Si7O4N6 (Cmc2_1, no. 36) was studied in r2SCAN meta-GGA, where its volume equals 12.3 Å3/atom.